Computed values

| Compound | Symmetry | System | Functional | Result | measured |
|---|---|---|---|---|---|
| KNa2LiBe2F8 | P-3 | element: Na | a learned potential, harmonic, at constant volume, on a structure that the potential relaxed and DFT didn't | lattice specific heat Cv at 298 K (harmonic phonons, ML potential) 274 J/(mol K) | - |
| monoclinic Ta₈W₂Ru | C2/m | - | r²SCAN | E_hull 2 meV/atom; cohesion energy 7.97 eV per atom; density of states at the Fermi level 0.76 per eV per atom; band-structure Sommerfeld coefficient γ_band 19.8 mJ/(mol K²); density 16.92 g/cm^3; DFT+SOC formation energy -0.166 eV per atom | - |
| monoclinic Ag₅Br₅F₂ | C2/m | - | r²SCAN | E_hull 7 meV/atom; cohesion energy 2.55 eV per atom; density of states at the Fermi level 0.34 per eV per atom; band-structure Sommerfeld coefficient γ_band 9.7 mJ/(mol K²); density 5.90 g/cm^3 | - |
| calcite-type indium(III) borate (InBO3) | - | - | PET-OMAD-S (machine-learned potential) | direction-averaged CLTE at 300 K 4.419 ppm/K; Grüneisen γ(300 K) 0.798; isobaric heat capacity Cp at T = 300 K 81.45 J/(mol K); S at 298.15 K 79.85 J/(mol K) | - |
| triclinic CuZrF₆ (copper(II) hexafluorozirconate) | P1̄ | - | r²SCAN | phonon contribution to the entropy (T = 50 K) 21.6 J/(mol K); phonon contribution to the entropy (T = 100 K) 67.2 J/(mol K); phonon contribution to the entropy (T = 200 K) 150.4 J/(mol K); phonon contribution to the entropy (T = 298 K) 214.4 J/(mol K); phonon contribution to the entropy (T = 600 K) 341.6 J/(mol K); phonon contribution to the entropy (T = 1000 K) 440.0 J/(mol K) | - |
| rhombohedral CuAlP₂Se₆ | R3 | - | r2SCAN+rVV10 | phonon contribution to the entropy (T = 50 K) 47 J/(mol K); phonon contribution to the entropy (T = 100 K) 124 J/(mol K); phonon contribution to the entropy (T = 200 K) 247 J/(mol K); phonon contribution to the entropy (T = 298 K) 333 J/(mol K); phonon contribution to the entropy (T = 600 K) 498 J/(mol K); phonon contribution to the entropy (T = 1000 K) 623 J/(mol K) | - |
| rhombohedral CoPt₂Cu₂ | R3m | (112̄0) surface plane, 4.0 Å film | PBEsol+DMFT | coefficient of the T-linear term in the electronic heat capacity 92.35 mJ/(mol K²) | - |
| tetragonal Zr₃PdZn₂ | P4mm | - | r²SCAN | E_hull 54 meV/atom; cohesion energy 4.41 eV per atom; density of states at the Fermi level 0.69 per eV per atom; band-structure Sommerfeld coefficient γ_band 9.84 mJ/(mol K²); density 7.59 g/cm^3 | - |
| tetragonal TiCo₄Al₃ | I4/mmm | - | PBEsol+DMFT | coefficient of the T-linear term in the electronic heat capacity 26.592 mJ/(mol K²) | - |
| C36 Laves phase HfZn₂ | - | - | r²SCAN | E_hull 0.0 meV/atom; cohesion energy 3.39 eV per atom; density of states at the Fermi level 0.40 per eV per atom; band-structure Sommerfeld coefficient γ_band 2.85 mJ/(mol K²); density 10.62 g/cm^3; DFT+SOC formation energy -0.285 eV per atom | HfZn2 (cubic Laves, MgCu2 type, Fd-3m): Sommerfeld coefficient = 19.8 mJ/(mol K²) (zero magnetic field, low-temperature heat capacity) |
| cubic Ti₃GaC | Pm3̄m | - | PBEsol+DMFT | coefficient of the T-linear term in the electronic heat capacity 8.470 mJ/(mol K²) | - |
| tetragonal Sr₄Bi₂O | I4mm | - | r2SCAN+rVV10 | phonon contribution to the entropy (T = 50 K) 54.6 J/(mol K); phonon contribution to the entropy (T = 100 K) 133.7 J/(mol K); phonon contribution to the entropy (T = 200 K) 237.3 J/(mol K); phonon contribution to the entropy (T = 298 K) 303.1 J/(mol K); phonon contribution to the entropy (T = 600 K) 422.8 J/(mol K); phonon contribution to the entropy (T = 1000 K) 511.0 J/(mol K) | - |
| tetragonal Ca₄AuIn₃ | P4/mmm | - | r²SCAN | E_hull 23 meV/atom; cohesion energy 3.00 eV per atom; density of states at the Fermi level 0.49 per eV per atom; band-structure Sommerfeld coefficient γ_band 9.20 mJ/(mol K²); density 5.40 g/cm^3; DFT+SOC formation energy -0.635 eV per atom | - |
| Hf2S | P63/mmc | - | r²SCAN | S at 298.15 K 98.58 J/(mol K) | - |
| YScCTe | P-3m1 | - | r²SCAN | E_hull 66 meV/atom; cohesion energy 5.54 eV per atom; density of states at the Fermi level 0.14 per eV per atom; band-structure Sommerfeld coefficient γ_band 1.28 mJ/(mol K²); density 5.58 g/cm^3; DFT+SOC formation energy -1.027 eV per atom | - |
| Ce3Cu4Ge4 | Immm | - | r²SCAN | E_hull 24 meV/atom; cohesion energy 4.52 eV per atom; density of states at the Fermi level 0.65 per eV per atom; band-structure Sommerfeld coefficient γ_band 16.8 mJ/(mol K²); density 7.72 g/cm^3 | - |
| Mg2In | P-62m | - | r²SCAN | E_hull 0.0 meV/atom; cohesion energy 2.07 eV per atom; density of states at the Fermi level 0.32 per eV per atom; band-structure Sommerfeld coefficient γ_band 2.28 mJ/(mol K²); density 4.00 g/cm^3 | - |
| NbS | P-6m2 | -2% biaxial strain in the (10-10) plane | PBEsol+DMFT | coefficient of the T-linear term in the electronic heat capacity 3.506 mJ/(mol K²) | - |
| cubic RhIn₂ | Fm3̄m | - | PBEsol+DMFT | coefficient of the T-linear term in the electronic heat capacity 3.663 mJ/(mol K²) | - |
| monoclinic CoPtAl₂ | P2₁ | +1.5% uniaxial strain along [100] | PBEsol+DMFT | coefficient of the T-linear term in the electronic heat capacity 12.428 mJ/(mol K²) | - |
| tetragonal ScHf₂Ga₂ | P4/mbm | - | r²SCAN | E_hull 55 meV/atom; cohesion energy 5.00 eV per atom; density of states at the Fermi level 0.69 per eV per atom; band-structure Sommerfeld coefficient γ_band 8.15 mJ/(mol K²); density 9.26 g/cm^3; DFT+SOC formation energy -0.516 eV per atom | - |
| trigonal PaRu₃Ga₂ | P3̄m1 | - | r²SCAN | E_hull 19 meV/atom; cohesion energy 5.69 eV per atom; density of states at the Fermi level 0.36 per eV per atom; band-structure Sommerfeld coefficient γ_band 5.10 mJ/(mol K²); density 11.85 g/cm^3; DFT+SOC formation energy -0.554 eV per atom | - |
| Ag15In4Ga | P4/mmm | - | r²SCAN | E_hull 19 meV/atom; cohesion energy 2.80 eV per atom; density of states at the Fermi level 0.27 per eV per atom; band-structure Sommerfeld coefficient γ_band 12.6 mJ/(mol K²); density 9.86 g/cm^3 | - |
| rhombohedral AgTi₃S₆ | R3̄ | - | r²SCAN | E_hull 1 meV/atom; cohesion energy 4.82 eV per atom; density of states at the Fermi level 0.42 per eV per atom; band-structure Sommerfeld coefficient γ_band 9.8 mJ/(mol K²); density 3.76 g/cm^3 | - |
| thio-LISICON Li₄GeS₄ | - | - | r²SCAN | phonon contribution to the entropy (T = 50 K) 18.9 J/(mol K); phonon contribution to the entropy (T = 100 K) 63.0 J/(mol K); phonon contribution to the entropy (T = 200 K) 153.9 J/(mol K); phonon contribution to the entropy (T = 298 K) 226.8 J/(mol K); phonon contribution to the entropy (T = 600 K) 371.7 J/(mol K); phonon contribution to the entropy (T = 1000 K) 483.3 J/(mol K) | - |
| double perovskite Ba₂YSbO₆ | - | - | r2SCAN, harmonic | lattice vibrational entropy (r2SCAN, T = 298 K) 249 J/(mol K); largest vibrational wavenumber at the Brillouin-zone centre (r2SCAN, LO shift omitted) 760 1/cm; largest-magnitude imaginary frequency in the r2SCAN phonon spectrum (shown as negative, 0 if none) 0 1/cm; min ω_opt(Γ) (r2SCAN, < 0 if imaginary) 26 1/cm; r²SCAN mean phonon frequency 296 1/cm; zero-point energy EZP from r2SCAN phonons 55.0 meV/atom | - |
| orthorhombic Ag₂GeSbS₄ | Pmn2₁ | - | r²SCAN | E_hull 118 meV/atom; cohesion energy 3.17 eV per atom; density of states at the Fermi level 0.15 per eV per atom; band-structure Sommerfeld coefficient γ_band 2.88 mJ/(mol K²); density 4.70 g/cm^3; DFT+SOC formation energy -0.169 eV per atom | - |
| Au4Al with Pd on 8 of 16 Au sites and Zn on 1 of 4 Al sites | - | - | r²SCAN | excess volume relative to the pure elements -2.10 %; enthalpy of formation from the elements -0.402 eV/atom; energy with respect to the most stable combination of other phases 0.048 eV/atom | - |
| Co4PdPt5Ni2 | P1 | - | PBEsol+DMFT | coefficient of the T-linear term in the electronic heat capacity 261.2 mJ/(mol K²) | - |
| hexagonal Li₂BeMo₂Si₃N₈ | P6₃/mmc | - | r2SCAN+rVV10, quasi-harmonic to first order, at constant pressure, with the electrons' part, if any | constant-pressure heat capacity Cp at 300 K computed with the r2SCAN functional 240 J/(mol K) | - |
| orthorhombic Sc₂SSe₂ | Immm | - | r²SCAN | lowest q = 0 optical phonon frequency ν_opt (minus sign if imaginary) 107.8 1/cm; direction-averaged CLTE at 300 K 10.99 ppm/K; Grüneisen γ(300 K) 1.067; isobaric heat capacity Cp at T = 300 K 117.35 J/(mol K); S at 298.15 K 157.85 J/(mol K) | - |
| rhombohedral CdInPd₃Si | R3m | - | PBEsol+DMFT | coefficient of the T-linear term in the electronic heat capacity 6.342 mJ/(mol K²) | - |